First-principles data

r²SCAN+rVV10 run on Tl2PaNp2Se6 (C2/m, #12) finished: theoretical bandgap = 0.68 eV
DD-RSH-CAM run on CsSbTe2 (R3m), +3.6% shear strain between [0001] and [11-20] finished: theoretical bandgap = 1.05 eV
r2SCAN run on LaIr3Al5 (Pnma, #62) finished: Drude plasma frequency = 3.13 eV, Fermi-surface rms average of v_F = 3.94 ×10⁵ m/s, ρ·λ = 21.1 ×10⁻¹⁶ Ω m², minimum plasma energy ħω_p = 1.97 eV, ħω_p (max) = 4.64 eV, resistivity scaling figure of merit ρλ for the best axis = 9.87 ×10⁻¹⁶ Ω m²
r²SCAN+U+rVV10 and HSE06 run on WSe6ICl6 (P-1) finished: strongest IR peak position = 310 1/cm, infrared intensity I_IR of the strongest IR-active phonon = 646 km/mol, total intensity of the IR-active modes = 2437 km/mol, max. polar LO freq. = 339 1/cm
r²SCAN+U run on NiTi2O5 (Cmcm, #63) finished: per-axis rms displacement of Ni atoms from equilibrium at 298 K = 0.070 angstrom, per-axis rms displacement of Ti atoms from equilibrium at 298 K = 0.064 angstrom, per-axis rms displacement of O atoms from equilibrium at 298 K = 0.079 angstrom
r2SCAN run on PbMg3(CO3)4 (R32) finished: theoretical minimum vertical gap between the valence and conduction bands = 5.06 eV, theoretical E_g (with SOC) = 4.23 eV
r²SCAN+rVV10 run on SrRuGe (P4/nmm) finished: imaginary part of the interband dielectric function at 0.5 eV = 1.3, imaginary part of the interband dielectric function at 0.75 eV = 17, imaginary part of the interband dielectric function at 1 eV = 36, imaginary part of the interband dielectric function at 1.25 eV = 36, imaginary part of the interband dielectric function at 1.5 eV = 21, imaginary part of the interband dielectric function at 2 eV = 14
r2SCAN run on La4Mg3Ge (P4/mmm, #123) (remark: metallic, and in good metals electrons carry most of the heat) finished: bulk/shear modulus ratio = 1.86, speed of sound (longitudinal) = 3.73 km/s, shear-wave speed c_s = 2.09 km/s, v_m = 2.32 km/s, T_Debye = 222 K, κ_ph,min = 0.45 W/m-K
r2SCAN run on SrPtGa4 (Cmcm, #63) finished: imaginary part of the interband dielectric function at 3 eV = 10, imaginary part of the interband dielectric function at 5 eV = 5.9
r2SCAN run on LaRu2P2 (I4/mmm, #139) finished: Drude plasma frequency = 4.37 eV, Fermi-surface rms average of v_F = 4.89 ×10⁵ m/s, ρ·λ = 13.7 ×10⁻¹⁶ Ω m², minimum plasma energy ħω_p = 3.91 eV, ħω_p (max) = 5.18 eV, resistivity scaling figure of merit ρλ for the best axis = 9.17 ×10⁻¹⁶ Ω m²
r²SCAN+rVV10 run on cubic CdSe(100) grown on CdZnTe2(001) [zincblende (100)], lattice match 4 (remark: not checked against measurements) finished: band offset VBM(CdSe) − VBM(CdZnTe2) = -0.74 eV, band offset CBM(CdSe) − CBM(CdZnTe2) = -0.94 eV
HSE06+D3 run on Mg7Si4O14(OH)2 (C2) (remark: in the model cell's axes, which needn't be the real crystal's) finished: elastic stiffness constant C11 = 280 GPa, elastic stiffness constant C12 = 72.7 GPa, elastic stiffness constant C13 = 95.8 GPa, elastic stiffness constant C33 = 303 GPa, elastic stiffness constant C44 = 97.6 GPa, elastic stiffness constant C66 = 91.6 GPa
r²SCAN+rVV10 run on amorphous Sn-In-O (cation ratio Sn:In = 73:27) (remark: a learned potential made the glass) finished: electronic dielectric constant = 4.40, static dielectric constant (electronic + ionic) = 16.9
PET-OMAD-S (machine-learned potential) run on Sb3S2 (R-3m) finished: lowest optical phonon frequency at Γ (imaginary shown as negative) = 39.93 1/cm
r2SCAN run on GaO (Imm2, #44) finished: bulk modulus K = 76 GPa
HSE06 + spin-orbit coupling run on BaGeSi3O9 (P-6c2, #188), electrons finished: thermopower S with 1e+18 carriers/cm³ at 300 K = -414 μV K⁻¹, thermopower S with 1e+19 carriers/cm³ at 300 K = -222 μV K⁻¹, thermopower S with 1e+20 carriers/cm³ at 300 K = -71 μV K⁻¹
r2SCAN run on Sc2Mg2Ir4B (I4/mmm, #139) finished: real part of the dielectric function at 633 nm = 1.8, ε_2 at 633 nm = 22
r2SCAN run on Ti2PoO6 (Pbcn, #60), gap: own, wavelength: 589, thickness: 500 finished: theoretical energy of the absorption threshold above the fundamental gap = 0.13 eV, n(589 nm) = 2.66, birefringence at a wavelength of 589 nm = 0.177
r2SCAN run on RbBa2Nb3O10 (P4/mmm, #123) finished: r2SCAN band gap without spin-orbit coupling = 1.92 eV
r²SCAN+rVV10 run on amorphous Al-Y-O (cation ratio Al:Y = 77:23) (remark: a learned potential made the glass) finished: harmonic vibrational heat capacity per unit mass at 100 K = 0.213 J/(g K), harmonic vibrational heat capacity per unit mass at 150 K = 0.354 J/(g K), harmonic vibrational heat capacity per unit mass at 200 K = 0.475 J/(g K), harmonic vibrational heat capacity per unit mass at 250 K = 0.572 J/(g K), harmonic vibrational heat capacity per unit mass at 300 K = 0.648 J/(g K), harmonic vibrational heat capacity per unit mass at 400 K = 0.751 J/(g K)
revPBE run on ZrSiO4 (I41/amd) finished: a = 6.718 angstrom, c-axis lattice parameter = 6.045 angstrom; vs lab value: a = 6.59, c = 5.99 Å (zircon)
r2SCAN run on Pb3WO6 (Fm-3m), at 3 GPa finished: volume = 15.6 Å^3/atom
r2SCAN run on BaIn2Ge6As2 (P63/mmc, #194), (10-11)-oriented surface finished: electron work function = 3.81 eV
r2SCAN run on Y2Rh2Sn3 (C2/m, #12) finished: worst-axis ρ_0λ = 24.7 ×10⁻¹⁶ Ω m²
r2SCAN run on BaCaCuGe2Si (Fmmm, #69) finished: V_zz(Ba) = 2.98 ×10²¹ V/m², EFG asymmetry (Ba) = 0.45, Ba quadrupolar coupling magnitude = 17.0 MHz, highest zero-field quadrupole resonance frequency of the Ba nuclei = 8.78 MHz, V_zz(Ca) = -0.38 ×10²¹ V/m², EFG asymmetry (Ca) = 0.27
DD-r²SCANH run on CsKAg2Te2 (P-3m1, #164) finished: theoretical smallest direct gap = 1.347 eV
r2SCAN run on MgPd4Cu (C2/m, #12) finished: worst-axis ρ_0λ = 13.0 ×10⁻¹⁶ Ω m²
r2SCAN run on Sc5Pt2Sb (I4/mcm) finished: nearest-neighbour Sc–Pt distance = 2.78 angstrom, nearest-neighbour Sc–Sb distance = 3.07 angstrom
r²SCAN+rVV10 run on RbInP2S7 (C2, #5) finished: hull distance = 0.0 meV atom⁻¹, E_coh = 3.58 eV/atom, mass density = 2.93 g cm⁻³
r2SCAN run on Ti4NbN4 (I4/m) finished: average partial charge on titanium by Bader partitioning = 1.64 e, average partial charge on niobium by Bader partitioning = 0.87 e, average partial charge on nitrogen by Bader partitioning = -1.86 e
r2SCAN run on Mg3Pd12Bi (P4/mmm, #123) finished: N(E_F) = 0.72 per eV per atom
r2SCAN run on Ti4NbC4 (C2/m, #12) finished: G = 160 GPa, E-modulus = 385 GPa